Calculated properties

hybrid DFT (HSE06) predicts that VO2 [Pca21] has a unit-cell volume (12 atoms) of 116.2 Å³ and a volume per atom of 9.680 Å³.